## a-Si0.78Zr0.22O1.24N0.507
r2SCAN+rVV10 results
remark: a learned potential made the glass
300 K min. thermal conductivity (Cahill-Pohl): 1.2 W/m-K
κ_min (Cahill-Pohl, high-T limit): 1.5 W/m-K
longitudinal sound speed cL: 6.85 km s⁻¹
vT: 3.87 km s⁻¹

## amorphous Si50Te50 oxide
r2SCAN+rVV10 results
remark: a learned potential made the glass
300 K min. thermal conductivity (Cahill-Pohl): 0.74 W/m-K
κ_min (Cahill-Pohl, high-T limit): 0.79 W/m-K
longitudinal sound speed cL: 3.96 km s⁻¹
vT: 2.31 km s⁻¹

## amorphous Hf66Ta17Zr17 oxide
r2SCAN+rVV10 results
remark: a learned potential made the glass
300 K min. thermal conductivity (Cahill-Pohl): 0.88 W/m-K
κ_min (Cahill-Pohl, high-T limit): 0.97 W/m-K
longitudinal sound speed cL: 4.66 km s⁻¹
vT: 2.41 km s⁻¹

## amorphous Ta59Al41 oxide
r2SCAN+rVV10 results
remark: a learned potential made the glass
300 K min. thermal conductivity (Cahill-Pohl): 0.87 W/m-K
κ_min (Cahill-Pohl, high-T limit): 0.95 W/m-K
longitudinal sound speed cL: 4.42 km s⁻¹
vT: 2.52 km s⁻¹

## amorphous 89.5SiO2-7.2Al2O3-3.3B2O3 (mol%)
r2SCAN+rVV10 results
remark: a learned potential made the glass
300 K min. thermal conductivity (Cahill-Pohl): 1.0 W/m-K
κ_min (Cahill-Pohl, high-T limit): 1.2 W/m-K
longitudinal sound speed cL: 5.68 km s⁻¹
vT: 3.50 km s⁻¹

## a-Ge31S36Se33
r2SCAN+rVV10 results
remark: a learned potential made the glass; its conductivities tend to be high
300 K min. thermal conductivity (Cahill-Pohl): 0.28 W/m-K
κ_min (Cahill-Pohl, high-T limit): 0.29 W/m-K
longitudinal sound speed cL: 2.39 km s⁻¹
vT: 1.30 km s⁻¹

## a-Ge34As26Se40
r2SCAN+rVV10 results
remark: a learned potential made the glass; its conductivities tend to be high
300 K min. thermal conductivity (Cahill-Pohl): 0.35 W/m-K
κ_min (Cahill-Pohl, high-T limit): 0.35 W/m-K
longitudinal sound speed cL: 2.71 km s⁻¹
vT: 1.50 km s⁻¹

## a-Si23C20N31H26 (mass density 2.621 g cm⁻³)
r2SCAN+rVV10 results
remark: a learned potential made the glass
300 K min. thermal conductivity (Cahill-Pohl): 1.7 W/m-K
κ_min (Cahill-Pohl, high-T limit): 2.8 W/m-K
longitudinal sound speed cL: 9.80 km s⁻¹
vT: 5.55 km s⁻¹

## amorphous Si61Al27B12 oxide
r2SCAN+rVV10 results
remark: a learned potential made the glass
300 K min. thermal conductivity (Cahill-Pohl): 1.1 W/m-K
κ_min (Cahill-Pohl, high-T limit): 1.2 W/m-K
longitudinal sound speed cL: 5.89 km s⁻¹
vT: 3.46 km s⁻¹

## amorphous 25Al2O3-38.7MgO-36.2SiO2 (mol%)
r2SCAN+rVV10 results
remark: a learned potential made the glass
300 K min. thermal conductivity (Cahill-Pohl): 1.3 W/m-K
κ_min (Cahill-Pohl, high-T limit): 1.6 W/m-K
longitudinal sound speed cL: 7.11 km s⁻¹
vT: 3.83 km s⁻¹

## amorphous 34BaO-8ZrO2-58TeO2 (mol%)
r2SCAN+rVV10 results
remark: a learned potential made the glass
300 K min. thermal conductivity (Cahill-Pohl): 0.49 W/m-K
κ_min (Cahill-Pohl, high-T limit): 0.51 W/m-K
longitudinal sound speed cL: 3.09 km s⁻¹
vT: 1.65 km s⁻¹

## a-Si0.72Y0.28O0.572N0.858
r2SCAN+rVV10 results
remark: a learned potential made the glass
300 K min. thermal conductivity (Cahill-Pohl): 1.3 W/m-K
κ_min (Cahill-Pohl, high-T limit): 1.6 W/m-K
longitudinal sound speed cL: 7.26 km s⁻¹
vT: 4.02 km s⁻¹

## a-Sb28Si27Se35Te10
r2SCAN+rVV10 results
remark: a learned potential made the glass; its conductivities tend to be high
300 K min. thermal conductivity (Cahill-Pohl): 0.31 W/m-K
κ_min (Cahill-Pohl, high-T limit): 0.31 W/m-K
longitudinal sound speed cL: 2.59 km s⁻¹
vT: 1.45 km s⁻¹

## amorphous 37In2O3-42.5SnO2-20.5ZrO2 (mol%)
r2SCAN+rVV10 results
remark: a learned potential made the glass
300 K min. thermal conductivity (Cahill-Pohl): 0.91 W/m-K
κ_min (Cahill-Pohl, high-T limit): 1.0 W/m-K
longitudinal sound speed cL: 5.05 km s⁻¹
vT: 2.54 km s⁻¹

## amorphous 81SnO2-12.5In2O3-6.5Al2O3 (mol%)
r2SCAN+rVV10 results
remark: a learned potential made the glass
300 K min. thermal conductivity (Cahill-Pohl): 0.99 W/m-K
κ_min (Cahill-Pohl, high-T limit): 1.1 W/m-K
longitudinal sound speed cL: 5.31 km s⁻¹
vT: 2.79 km s⁻¹

## amorphous 73.4HfO2-12.7Nb2O5-7.6Y2O3-6.3La2O3 (mol%)
r2SCAN+rVV10 results
remark: a learned potential made the glass
300 K min. thermal conductivity (Cahill-Pohl): 0.87 W/m-K
κ_min (Cahill-Pohl, high-T limit): 0.95 W/m-K
longitudinal sound speed cL: 4.67 km s⁻¹
vT: 2.42 km s⁻¹

## amorphous 55ZrO2-25TiO2-20HfO2 (mol%)
r2SCAN+rVV10 results
remark: a learned potential made the glass
300 K min. thermal conductivity (Cahill-Pohl): 1.1 W/m-K
κ_min (Cahill-Pohl, high-T limit): 1.2 W/m-K
longitudinal sound speed cL: 5.77 km s⁻¹
vT: 2.95 km s⁻¹

## amorphous 54HfO2-27SiO2-19ZrO2 (mol%)
r2SCAN+rVV10 results
remark: a learned potential made the glass
300 K min. thermal conductivity (Cahill-Pohl): 0.88 W/m-K
κ_min (Cahill-Pohl, high-T limit): 0.97 W/m-K
longitudinal sound speed cL: 4.67 km s⁻¹
vT: 2.45 km s⁻¹

## amorphous 61.4HfO2-20.5Al2O3-18.1SiO2 (mol%)
r2SCAN+rVV10 results
remark: a learned potential made the glass
300 K min. thermal conductivity (Cahill-Pohl): 1.0 W/m-K
κ_min (Cahill-Pohl, high-T limit): 1.2 W/m-K
longitudinal sound speed cL: 5.49 km s⁻¹
vT: 2.88 km s⁻¹

## amorphous 75.8SiO2-24.2La2O3 (mol%)
r2SCAN+rVV10 results
remark: a learned potential made the glass
300 K min. thermal conductivity (Cahill-Pohl): 0.89 W/m-K
κ_min (Cahill-Pohl, high-T limit): 0.98 W/m-K
longitudinal sound speed cL: 4.93 km s⁻¹
vT: 2.70 km s⁻¹

## a-Ge29Si21Te42Se8
r2SCAN+rVV10 results
remark: a learned potential made the glass; its conductivities tend to be high
300 K min. thermal conductivity (Cahill-Pohl): 0.32 W/m-K
κ_min (Cahill-Pohl, high-T limit): 0.32 W/m-K
longitudinal sound speed cL: 2.69 km s⁻¹
vT: 1.54 km s⁻¹